r²SCAN run on Ca2Zr3O8 [Pm, no. 6] finished: electronic permittivity = 4.32, lowest optical vibration at Γ = 68 cm⁻¹, highest vibration at Γ, with the longitudinal shift = 779 cm⁻¹
r²SCAN run on Li3SbS3 [R3m, no. 160] finished: electronic permittivity = 4.93, lowest optical vibration at Γ = 120 cm⁻¹, highest vibration at Γ, with the longitudinal shift = 442 cm⁻¹, mean frequency of the polar vibrations = 233 cm⁻¹
r²SCAN run on cubic perovskite CsCdF3 [Pm-3m] finished: electronic permittivity = 2.51, lowest optical vibration at Γ = 84 cm⁻¹, highest vibration at Γ, with the longitudinal shift = 426 cm⁻¹
r²SCAN run on TlInSe2 [R-3m, no. 166] finished: electronic permittivity = 10.80, lowest optical vibration = 40 cm⁻¹, highest vibration at Γ, with the longitudinal shift = 200 cm⁻¹, largest principal refractive index = 3.59, mean Born charge of In = 4.28 e
HSE06 run on K2Pt(CN)4 [P21/c] finished: electronic permittivity = 2.30, lowest optical vibration at Γ = 21 cm⁻¹, highest vibration at Γ, with the longitudinal shift = 2266 cm⁻¹
r²SCAN run on AgGaBr4 [I4_1/a, no. 88] finished: electronic permittivity = 3.59
r²SCAN run on LiInGe2Se4 [C2/m] finished: electronic permittivity = 14.63
r²SCAN run on KLuF4 [Cmcm] finished: electronic permittivity = 1.93, lowest optical vibration at Γ = 28 cm⁻¹, highest vibration at Γ, with the longitudinal shift = 558 cm⁻¹
r²SCAN run on Ra2MgF6 [I4/mmm, no. 139] finished: electronic permittivity = 2.45, lowest optical vibration at Γ = 64 cm⁻¹, highest vibration at Γ, with the longitudinal shift = 593 cm⁻¹
r²SCAN run on Ba5Zr3Ti2O15 [R-3m, no. 166] finished: electronic permittivity = 4.99, lowest optical vibration at Γ = 81 cm⁻¹, highest vibration at Γ, with the longitudinal shift = 796 cm⁻¹, mean frequency of the polar vibrations = 124 cm⁻¹
r²SCAN run on 2H beta-GaSe finished: electronic permittivity = 6.78 [expt.: electronic permittivity 5.76 (hexagonal, along c)]
r²SCAN run on BiHg4Se2Cl5 [P2_1/c, no. 14] finished: electronic permittivity = 5.21
r²SCAN run on Zn2ScSbO6 [R3, no. 146] finished: electronic permittivity = 4.23, lowest optical vibration at Γ = 102 cm⁻¹, highest vibration at Γ, with the longitudinal shift = 732 cm⁻¹, mean frequency of the polar vibrations = 180 cm⁻¹
HSE06 run on Ba2ZnF6 [Fm-3m, no. 225] finished: electronic permittivity = 2.40, lowest optical vibration at Γ = -97 cm⁻¹, highest vibration at Γ, with the longitudinal shift = 473 cm⁻¹
HSE06 run on LiZnP [F-43m, no. 216] finished: electronic permittivity = 8.36, lowest optical vibration at Γ = 235 cm⁻¹, highest vibration at Γ, with the longitudinal shift = 422 cm⁻¹
r²SCAN run on Cs2NaGaP2 [Ibam, no. 72] finished: electronic permittivity = 6.14
r²SCAN run on KIO3 [Pna2_1, no. 33] finished: electronic permittivity = 3.18, lowest optical vibration at Γ = 48 cm⁻¹, highest vibration at Γ, with the longitudinal shift = 811 cm⁻¹, mean frequency of the polar vibrations = 109 cm⁻¹
r²SCAN run on VO2(ClO2) [P2_1, no. 4] finished: electronic permittivity = 4.47
r²SCAN run on Pb5Bi2O4F8 [P-1, no. 2] finished: electronic permittivity = 3.94
r²SCAN run on AcGaO3 [Cm, no. 8] finished: electronic permittivity = 3.93
r²SCAN run on CsAlGeSe4 [I-4, no. 82] finished: electronic permittivity = 4.42
r²SCAN run on SrLa4Ti4O15 [P-3c1, no. 165] finished: electronic permittivity = 5.52, lowest optical vibration at Γ = 46 cm⁻¹, highest vibration at Γ, with the longitudinal shift = 784 cm⁻¹, mean frequency of the polar vibrations = 122 cm⁻¹
r²SCAN run on KMg4(BO3)3 [P2/c, no. 13] finished: electronic permittivity = 2.30, lowest optical vibration = 52 cm⁻¹, highest vibration at Γ, with the longitudinal shift = 1425 cm⁻¹, polar coupling factor 1/ε∞ − 1/ε0 = 0.249
r²SCAN run on Mg2P2Se6 [R-3] finished: electronic permittivity = 6.05
r²SCAN run on NbCO4 [Cmm2, no. 35] finished: electronic permittivity = 3.73
r²SCAN run on O3-NaScO2 [R-3m] finished: electronic permittivity = 3.56, lowest optical vibration at Γ = 172 cm⁻¹, highest vibration at Γ, with the longitudinal shift = 659 cm⁻¹, mean frequency of the polar vibrations = 305 cm⁻¹